Q: What does r²SCAN give for ScCo₂RuB₂ in Cmmm?
A: The total magnetic moment is 0.00 μB/formula unit.

Q: What does r²SCAN give for RhPt₅Cu₂Al₂ in Amm2?
A: The total magnetic moment is 0.00 μB/formula unit.

Q: What does MVS give for MoCo₄Pt in F4̄3m (remark: doubtful)?
A: The total magnetic moment is 6.26 μB/formula unit.

Task: estimate the r2SCAN+U result for LN-type ZnTiO₃.
Answer: total magnetic moment 0.00 μB/formula unit

Task: estimate the r²SCAN result for OsSiTe in P2/m.
Answer: total magnetic moment 0.00 μB/formula unit

Q: What does r²SCAN give for CsAuP in C2/m?
A: The total magnetic moment is 0.00 μB/formula unit.

Task: estimate the r²SCAN result for LiCaYF₆ in P3̄.
Answer: total magnetic moment 0.00 μB/formula unit

Q: What does r²SCAN give for Zr₄AgSe₂ in I4/mmm (remark: the magnetic order is undecided)?
A: The total magnetic moment is 0.34 μB/formula unit.

Task: estimate the GGA-PBEsol result for VFeB in P6̄2m (remark: doubtful).
Answer: total magnetic moment 0.34 μB/formula unit

Task: estimate the r2SCAN+rVV10 result for Cu₁₆Cd₇AlSn₇MoTe₂₄Se₈ in Cm.
Answer: total magnetic moment 3.00 μB/formula unit

Q: What does PBEsol+SOC give for NbRuCoAl in Pmmm (remark: another spin order may be lower)?
A: The total magnetic moment is 0.68 μB/formula unit.

Task: estimate the r²SCAN result for YPaO₄ in I4₁/amd.
Answer: total magnetic moment 0.00 μB/formula unit

Q: What does GGA-PBEsol give for GdScO3 in Pnma (remark: in its own antiferromagnetic order)?
A: The total magnetic moment is 0.00 μB/formula unit.

Q: What does r2SCAN+rVV10 give for In₂TeSe₂ in Cc?
A: The total magnetic moment is 0.00 μB/formula unit.

Q: What does r2SCAN+rVV10 give for Ca₃Mn₂O₅ in Immm (remark: another spin order may be lower)?
A: The total magnetic moment is 6.79 μB/formula unit.

Q: What does r2SCAN+rVV10 give for Co₂S₃ in R3̄c?
A: The total magnetic moment is 0.00 μB/formula unit.